Computed values

crystal & space group & functional & root-mean-square displacement of Cu along one axis at 0 K [angstrom] & root-mean-square displacement of O along one axis at 0 K [angstrom] \\
\hline
Cu4O3 & I41/amd & DFT (r2SCAN) & 0.047 & 0.055 \\